DFT results

HfTiNbC3 (space group Imm2) by r2SCAN meta-GGA -> calculated density 8.70 g cm⁻³, formation energy with respect to competing phases 25 meV atom⁻¹, E_coh 7.62 eV atom⁻¹, N(E_F) 0.28 per eV per atom
Ir6O (space group No. 164) by r2SCAN meta-GGA -> calculated density 20.01 g cm⁻³, formation energy with respect to competing phases 371 meV atom⁻¹, E_coh 6.34 eV atom⁻¹, N(E_F) 0.78 per eV per atom
Y3Ge5 (space group No. 190) by r2SCAN meta-GGA -> calculated density 6.07 g cm⁻³, formation energy with respect to competing phases 0 meV atom⁻¹, E_coh 4.75 eV atom⁻¹, N(E_F) 0.22 per eV per atom
Sb2Te2O7 (space group No. 12) by r2SCAN+rVV10 -> calculated density 5.79 g cm⁻³
orthorhombic MnAl6 by DFT-LDA -> calculated density 3.52 g cm⁻³, formation energy with respect to competing phases -19 meV atom⁻¹, N(E_F) 0.27 per eV per atom [lab value: density 3.27 g/cm³ (single crystal, contains slight Zn, Zn0.03Mn0.96Al6)]
SmYCo4 (space group No. 216) by r2SCAN meta-GGA -> calculated density 8.41 g cm⁻³, formation energy with respect to competing phases 74 meV atom⁻¹, N(E_F) 1.04 per eV per atom
BaWSe3 (space group Pm-3m) by DFT (PBEsol) -> calculated density 7.507 g cm⁻³, mean distance to the closest neighbouring atom 2.696 Å, lattice constant a 4.979 Å, ⟨d⟩ from the W site to its 6 NNs 2.490 Å
Cr12O17 (space group C2) by r2SCAN+U -> calculated density 5.13 g cm⁻³, formation energy with respect to competing phases 60 meV atom⁻¹
NaInSn2 (space group No. 19) by r2SCAN meta-GGA -> calculated density 5.19 g cm⁻³, formation energy with respect to competing phases 2 meV atom⁻¹, E_coh 2.71 eV atom⁻¹
TlBiGe2Te6 (space group No. 146) by r2SCAN+rVV10 -> calculated density 6.70 g cm⁻³, E_coh 2.94 eV atom⁻¹
ordered Mg0.625Hg0.375 (space group No. 193) by r2SCAN meta-GGA -> calculated density 6.96 g cm⁻³, formation energy with respect to competing phases -3 meV atom⁻¹, E_coh 1.47 eV atom⁻¹, N(E_F) 0.26 per eV per atom
amorphous Si–Mg–B–O (19.6 at.% Si, 15.3 at.% Mg, 4.3 at.% B and 60.9 at.% O) by r2SCAN+rVV10 (remark: a learned potential made the glass) -> mass density (ρ) 2.631 g cm⁻³, Young modulus 76.518 GPa, ⟨CN_cation⟩ 4.177, bond length (mean) 1.780 Å, energy of formation ΔE_f -2.920 eV atom⁻¹
germanium disulfide (space group No. 62) by r2SCAN+rVV10 -> calculated density 3.28 g cm⁻³, E_coh 3.78 eV atom⁻¹ [lab value: GeS2 (orthorhombic, Fdd2): density 3.01 g/cm³; GeS2 (phase not stated): cohesive energy 3.63 eV per atom (heats of formation)]
SrNi2N2 (space group No. 141) by r2SCAN meta-GGA -> calculated density 5.08 g cm⁻³, formation energy with respect to competing phases 336 meV atom⁻¹, E_coh 4.19 eV atom⁻¹
Mg5CdO6 (space group C2/m) by r2SCAN meta-GGA -> calculated density 4.56 g cm⁻³, formation energy with respect to competing phases 55 meV atom⁻¹, E_coh 4.85 eV atom⁻¹
CaCuBi2 (space group No. 129) by r2SCAN+rVV10 -> calculated density 8.57 g cm⁻³
V6PtAs (space group No. 200) by r2SCAN meta-GGA -> calculated density 8.84 g cm⁻³
CoZnGe (space group No. 38) by r2SCAN meta-GGA -> calculated density 7.555 g cm⁻³, mean distance to the closest neighbouring atom 2.400 Å, lattice constant a 4.042 Å, unit-cell parameter b 5.264 Å, cell parameter along the c axis 8.139 Å, mean interatomic distance between germanium and its 6 nearest neighbouring atoms 2.482 Å
Al3PAs2 (space group No. 25) by r2SCAN meta-GGA -> calculated density 3.282 g cm⁻³, mean distance to the closest neighbouring atom 2.412 Å, lattice constant a 3.967 Å, unit-cell parameter b 11.91 Å, cell parameter along the c axis 5.606 Å, ⟨d⟩ from the Al site to its 4 NNs 2.430 Å
HgAu2SnTe4 (space group No. 121) by r2SCAN+rVV10 -> calculated density 7.76 g cm⁻³, formation energy with respect to competing phases 78 meV atom⁻¹, E_coh 2.81 eV atom⁻¹, N(E_F) 0.09 per eV per atom
amorphous In–Ga–W–Zn–O (22.1 at.% In, 7.2 at.% Ga, 4.6 at.% W, 4.2 at.% Zn and 61.9 at.% O) by r2SCAN+rVV10 (remark: a learned potential made the glass) -> mass density (ρ) 6.540 g cm⁻³, Young modulus 97.991 GPa, ⟨CN_cation⟩ 5.284, bond length (mean) 2.066 Å, energy of formation ΔE_f -1.893 eV atom⁻¹
Zr4MoZn3 (space group No. 229) by r2SCAN meta-GGA -> calculated density 7.38 g cm⁻³, formation energy with respect to competing phases 32 meV atom⁻¹, E_coh 4.34 eV atom⁻¹, N(E_F) 1.06 per eV per atom
face-centered cubic nickel, spin polarisation off by r2SCAN meta-GGA -> calculated density 9.40 g cm⁻³, E_coh 4.51 eV atom⁻¹, N(E_F) 3.438 per eV per atom [lab value: Ni (fcc, Fm-3m): density 8.8 g/cm³ (293 K), cohesive energy 4.44 eV per atom]
Hf6CrMn3Ga2N2 (space group No. 74) by r2SCAN meta-GGA -> calculated density 11.24 g cm⁻³, formation energy with respect to competing phases 1 meV atom⁻¹, E_coh 5.57 eV atom⁻¹, N(E_F) 0.43 per eV per atom
YZrCo8B2 (space group No. 65) by r2SCAN meta-GGA -> calculated density 7.76 g cm⁻³
silver indium sulfide (space group No. 19) by r2SCAN meta-GGA -> calculated density 4.80 g cm⁻³, E_coh 3.33 eV atom⁻¹ [lab value: AgInS2 (chalcopyrite, I-42d): density 5 g/cm³ (X-ray)]
amorphous Al–Mg–O–N (41.7 at.% Al, 4.6 at.% Mg, 26.9 at.% O and 26.9 at.% N) by r2SCAN+rVV10 (remark: a learned potential made the glass) -> mass density (ρ) 3.02 g cm⁻³
Sb4Si3O12 (space group C2) by r2SCAN meta-GGA -> calculated density 3.87 g cm⁻³, formation energy with respect to competing phases 63 meV atom⁻¹, E_coh 5.15 eV atom⁻¹
PbAlF7 (space group No. 4) by r2SCAN meta-GGA -> calculated density 5.64 g cm⁻³, formation energy with respect to competing phases 41 meV atom⁻¹, E_coh 4.22 eV atom⁻¹
hexagonal Ge2Sb2Te5 (space group P-3m1) by r2SCAN+D4 -> calculated density 6.01 g cm⁻³, formation energy with respect to competing phases 20 meV atom⁻¹ [lab value: density 6.35 g/cm³ (trigonal, single crystal, X-ray density)]
chromium monotelluride (space group No. 194) by r2SCAN meta-GGA -> calculated density 6.30 g cm⁻³, E_coh 3.24 eV atom⁻¹, N(E_F) 0.42 per eV per atom
Na2TeO3 (space group P21/c) by r2SCAN+rVV10 -> calculated density 4.37 g cm⁻³, formation energy with respect to competing phases -55 meV atom⁻¹, E_coh 3.89 eV atom⁻¹